First-principles data

[PBEsol] BiAlH₆ (#225) (remark: doubtful: two programs disagree under PBEsol): index of refraction n for 589 nm light = 2.862, extinction coefficient at 193 nm = 0.901
[r2SCAN+U+rVV10 shifted to the HSE06 gap] Cs₃HgMn₂Cl₉ (#166): RI at 589 nm (polarization ⊥ c) = 1.81, real part of the refractive index for E ∥ c at 589 nm = 1.84
[r2SCAN+U+rVV10 shifted to the HSE06 gap] FrMnCl₃ (#194): RI at 589 nm (polarization ⊥ c) = 1.77, real part of the refractive index for E ∥ c at 589 nm = 1.80
[r2SCAN+rVV10 shifted to the HSE06 gap] Cs₂LaLuS₄ (#164): RI at 589 nm (polarization ⊥ c) = 2.30, real part of the refractive index for E ∥ c at 589 nm = 2.23
[r2SCAN shifted to the HSE06 gap] NH₄Zr₂(PO₄)₃ (#161): RI at 589 nm (polarization ⊥ c) = 1.67, real part of the refractive index for E ∥ c at 589 nm = 1.69
[r2SCAN+rVV10 shifted to the HSE06 gap] C₄H₈CuN₂O₄ (#14): refractive index at 589 nm in a direction 53° from the a axis = 1.58, index of refraction along b at a wavelength of 589 nm = 1.64, refractive index (589 nm, 31° from c) = 1.81
[r2SCAN shifted to the HSE06 gap] AgNO₃ (silver nitrate) (#18): RI at 589 nm (along a) = 1.76, index of refraction along b at a wavelength of 589 nm = 1.94, real part of the refractive index for E ∥ c at 589 nm = 2.04; vs experiment: AgNO3 (Pbca): refractive index 1.729 (at 589 nm), refractive index 1.744 (293 K)
[r2SCAN shifted to the HSE06 gap] BaCaLaBiO₆ (#2): principal refractive index at 589 nm (50° from b) = 2.06, refractive index (589 nm, 24° from c) = 2.07, refractive index at 589 nm in a direction 44° from the a axis = 2.11
[r2SCAN+rVV10 shifted to the HSE06 gap] Na₂MgSn₂Se₆ (#12): refractive index at 589 nm approximately along c* = 2.70, index of refraction along b at a wavelength of 589 nm = 3.17, refractive index at 589 nm in a direction 3° from the a axis = 3.20
[r2SCAN+rVV10 shifted to the HSE06 gap] SrIn₂SnBr₆ (#146): RI at 589 nm (polarization ⊥ c) = 2.21, real part of the refractive index for E ∥ c at 589 nm = 2.16
[r2SCAN shifted to the HSE06 gap] HgCd₂O₃ (#166): RI at 589 nm (polarization ⊥ c) = 2.29, real part of the refractive index for E ∥ c at 589 nm = 2.62
[r2SCAN shifted to the HSE06 gap] BaNb₂O₆ (barium metaniobate) (#83): RI at 589 nm (polarization ⊥ c) = 2.27, real part of the refractive index for E ∥ c at 589 nm = 2.38
[r2SCAN shifted to the HSE06 gap] Pb₂RhF₈ (#2): n(589 nm) nearly ⊥ bc = 1.58, refractive index (589 nm, 29° from c) = 1.86, principal refractive index at 589 nm (47° from b) = 1.89
[r2SCAN+rVV10 shifted to the HSE06 gap] CuP₂Se (#61): RI at 589 nm (along a) = 4.84, index of refraction along b at a wavelength of 589 nm = 3.82, real part of the refractive index for E ∥ c at 589 nm = 4.12
[r2SCAN shifted to the HSE06 gap] Au2Al2SeS3 (C2): refractive index (589 nm, 51° from c) = 2.65, index of refraction along b at a wavelength of 589 nm = 2.71, refractive index at 589 nm in a direction 21° from the a axis = 2.72
[r2SCAN shifted to the HSE06 gap] TlIn(SeO₄)₂ (#12): n(589 nm) nearly ⊥ bc = 1.80, index of refraction along b at a wavelength of 589 nm = 1.80, refractive index (589 nm, 10° from c) = 1.86
[r2SCAN shifted to the HSE06 gap] Rb₄Mg₂PbSn (#38): RI at 589 nm (along a) = 3.64, index of refraction along b at a wavelength of 589 nm = 1.89, real part of the refractive index for E ∥ c at 589 nm = 3.22
[r2SCAN shifted to the HSE06 gap] Sr₄AlNbO₈ (#14): refractive index n at 589 nm for polarisation normal to (100) = 1.90, index of refraction along b at a wavelength of 589 nm = 1.93, real part of the refractive index for E ∥ c at 589 nm = 1.93
[r2SCAN+U shifted to the HSE06 gap] MnGe₂O₆ (#136): RI at 589 nm (polarization ⊥ c) = 2.28, real part of the refractive index for E ∥ c at 589 nm = 2.42
[r2SCAN+U shifted to the HSE06 gap] Na₅LiCo₂(CO₃)₂(PO₄)₂ (#1): refractive index at 589 nm nearly normal to the ac plane = 1.57, refractive index at 589 nm in a direction 5° from the a axis = 1.62, refractive index (589 nm, 4° from c) = 1.65
[r2SCAN shifted to the HSE06 gap] LaAu₅S₄ (#2): refractive index (589 nm, 33° from c) = 3.27, principal refractive index at 589 nm (47° from b) = 3.42, refractive index at 589 nm in a direction 49° from the a axis = 4.03
[r2SCAN shifted to the HSE06 gap] La(SeO₄)F (#12): index of refraction along b at a wavelength of 589 nm = 1.64, refractive index n for 589 nm light polarised normal to (001) = 1.69, RI at 589 nm (along a) = 1.69
[r2SCAN shifted to the HSE06 gap] BaZrV₂O₈ (#12): RI at 589 nm (along a) = 1.96, index of refraction along b at a wavelength of 589 nm = 1.97, refractive index n for 589 nm light polarised normal to (001) = 2.02
[r2SCAN shifted to the HSE06 gap] SbO(PO₄) (#15): n(589 nm) nearly ⊥ bc = 1.72, index of refraction along b at a wavelength of 589 nm = 1.73, refractive index (589 nm, 7° from c) = 1.75